TaHfC2 [P4/mmm] | rSCAN | average DOS within approximately ±0.2 eV of the Fermi level 0.248 states/eV per atom | average electron speed at the Fermi level 8.547 10⁵ m/s
cubic ScOs [Pm-3m] | DFT-r2SCAN | V/N 16.5 Å³/atom
D022 niobium trialuminide, +2% uniaxial strain along [110] | optB88-vdW | average DOS within approximately ±0.2 eV of the Fermi level 0.129 states/eV per atom
RbNa2AuS2 [Pnnm] | DFT-HSE06 | computed smallest direct band-gap energy Eg,dir 3.23 eV | theoretical density 3.91 g/cc | decomposition energy ΔEd (compound minus competing phases) -17 meV per atom
cubic FeCoGaSi [F-43m] | DFT-r2SCAN | max. atomic moment 1.18 μB | net magnetization 0.00 T | absolute DOS spin polarization at EF 0.0 % | FM stabilisation energy against the most favourable competing order -87 meV per magnetic atom
Chevrel LiMo6S8 | DFT-r2SCAN | charge-current spin polarization Pj (majority spin positive) 0.0 %
orthorhombic ordered Sc0.5In0.25Al0.25N [Cmmm] | PET-OMat-S (machine-learned potential) (remark: without LO-TO splitting) | highest-frequency Γ mode without LO–TO splitting 643 1/cm
B1 tantalum(IV) carbide, +1% biaxial strain in the (001) plane, other dimensions held | DFT-PBEsol | basal-plane ρλ 6.990 10⁻¹⁶ Ω m² | ρ0 × λ (∥ c) 7.047 10⁻¹⁶ Ω m² | strain energy 6.145 meV per atom | mean in-plane stress (negative in compression) 8.732 GPa